Calculated properties

compound & symmetry & theory & result \\
\hline
Rb$_{2}$PbPuSe$_{4}$ & P2/m, monoclinic & r2SCAN+rVV10 & E_above_hull 0.0 meV atom⁻¹; cohesive energy (E$_{coh}$) 3.78 eV per atom; mass per unit volume 6.08 g/cm³; energy of formation including the spin-orbit interaction -1.348 eV per atom \\
Sr$_{2}$TeCl$_{2}$ & P$\bar{3}$m1, trigonal & GLLB-SC & conduction-band effective mass 0.52 mₑ \\
Ba$_{2}$Pd$_{4}$Ga$_{3}$Sn & P$\bar{4}$m2, tetragonal & r²SCAN & volume per atom 22.0 Å³ per atom \\
SrLaAlS4 & P21/m & r²SCAN & density of states effective mass for electrons 0.67 mₑ; CB effective density of states at room temperature 1.4e+19 cm⁻³; energy of the next conduction band above the lowest one 0.92 eV; valence-band hole effective mass 0.79 mₑ; valence-band density-of-states effective mass 1.6 mₑ; VB effective density of states at room temperature 5.3e+19 cm⁻³ \\
La$_{2}$Pd$_{3}$AlGe$_{4}$ & P$\bar{4}$m2, tetragonal & r²SCAN & average QTAIM charge of La 1.58 e; average QTAIM charge of Pd -0.84 e; average QTAIM charge of Al 1.48 e; average QTAIM charge of Ge -0.53 e \\
Ta$_{2}$Fe$_{2}$MoNi & C2/m, monoclinic & PBEsol & electronic DOS in a window of about ±0.4 eV centered on the Fermi energy 1.025 states/eV per atom; spin polarization near the Fermi level 3.12 %; Hill-averaged shear modulus G$_{H}$ 109.9 GPa; Hill-averaged Young's modulus 288.2 GPa; maximum phonon frequency at Γ (simulation cell) 352.3 cm^-1; maximum spin magnetic moment on a single atom 0.541 Bohr magnetons \\
SiO$_{2}$(101) (P4$_{1}$2$_{1}$2)/orthorhombic PbO(100) interface & - & r2SCAN+rVV10 & shortest film–substrate distance 2.32 Å \\
Sr$_{3}$B$_{6}$O$_{11}$F$_{2}$ & P2$_{1}$, monoclinic & r²SCAN & single-crystal elastic constant C44 72.6 GPa; single-crystal elastic constant C55 63.3 GPa; single-crystal elastic constant C66 48.8 GPa; single-crystal elastic constant C15 25.5 GPa; single-crystal elastic constant C25 10.9 GPa; single-crystal elastic constant C35 8.3 GPa \\